Calculated properties

Task: estimate the GGA-PBEsol result for Li3ReO4 in I-42m (remark: doubtful).
Answer: static relative permittivity 13.6

Q: What does r²SCAN give for Rh5IrPt2 in I4/mmm?
A: The total DOS at the Fermi energy calculated with SOC is 1.21 per eV per atom and the SOC-corrected cohesive energy is 5.41 eV/atom.

Q: What does r²SCAN give for CaBa<sub>2</sub>TeO<sub>6</sub> in Fm-3m (temp. 300 K)?
A: The lattice thermal conductivity (k<sub>L</sub>) is 3.1 W/m·K, the monoisotopic lattice thermal conductivity is 3.1 W/m·K, the κ<sub>L</sub> at 100 nm grain size is 2.6 W/m·K, the phononic thermal diffusivity is 1.4 mm²/s, the heat capacity at constant volume (C<sub>v</sub>) is 2.24 MJ/(m³ K) and the heat-capacity-weighted relative anharmonic linewidth (% of phonon frequency) is 3.2.

Task: estimate the r2SCAN+rVV10 result for rhombohedral boron nitride (under an applied pressure of 3 GPa).
Answer: lowest zone-centre optic mode frequency (negative when imaginary) 747.4 cm⁻¹ and isotopically pure lattice thermal conductivity κ<sub>pure</sub> at room temperature, averaged over x, y and z 403.0 W/m·K

Task: estimate the HSE result for V<sub>4</sub>MgO<sub>8</sub>(001) in C2 (V<sub>2</sub>O<sub>2</sub> termination above O, from the bulk band edges).
Answer: valence band maximum below the vacuum level 5.21 eV

Q: What does vdW-DF-cx give for PbGa<sub>2</sub>MgN<sub>4</sub> in I-42m?
A: The conduction-band effective mass is 0.10 m_e.

Task: estimate the PET-OMAD-S (machine-learned potential) result for LiTiCu4 in F-43m (remark: without LO-TO splitting).
Answer: maximum zone-center phonon frequency (no LO-TO splitting) 371 cm⁻¹

Task: estimate the r²SCAN result for HgNa<sub>3</sub>F<sub>7</sub> in P1 (remark: the magnetic order is undecided).
Answer: highest magnetic moment on any atom 0.55 μ_B, saturation magnetic polarisation J<sub>s</sub> 0.00 T and ferromagnetic stabilization energy relative to the lowest competing magnetic order -1 meV per magnetic atom

Q: What does r²SCAN give for LaMgPdCu in R3m?
A: The worst-axis resistivity scaling figure of merit ρ<sub>0</sub> × λ is 27.0 ×10⁻¹⁶ Ω m².

Task: estimate the r2SCAN shifted to the HSE06 gap with spin–orbit coupling result for AcLaO<sub>2</sub>Te in I4mm.
Answer: long-wavelength refractive index 2.41, ε<sub>inf</sub> 5.83, index of refraction at 589 nm 2.58, optical anisotropy Δn in the long-wavelength limit 0.126, optical anisotropy Δn (589 nm) 0.197 and Abbe no. 9.6

Task: estimate the HSE result for F incorporated on the Te sublattice in CuYTeS in P2<sub>1</sub>/c (remark: further charges may be stable).
Answer: (+1/-1) level relative to the valence band maximum 1.04 eV and (+1/-1) level's depth below the conduction band minimum 0.09 eV

Task: estimate the r2SCAN with spin–orbit coupling result for AuAsTe in Pca2<sub>1</sub> (remark: The undoped crystal's own electrons and holes change the coefficient by 10 μV/K or more up to 10¹⁸ per cm³ at 600 K and up to 10¹⁹ at 900 K, and the second set's often at heavier doping and lower temperature too. Those values, of which some even have their sign reversed, hang on the gap, and on giving electrons and holes the same relaxation time. r2SCAN usually makes a gap too narrow. HSE06 gives these bands a gap of 0.72 eV).
Answer: Seebeck tensor component S<sub>cc</sub> at room temperature without doping -381 uV/K, Seebeck tensor component S<sub>cc</sub> at 600 K without doping -184 uV/K and Seebeck tensor component S<sub>cc</sub> at 900 K without doping -112 uV/K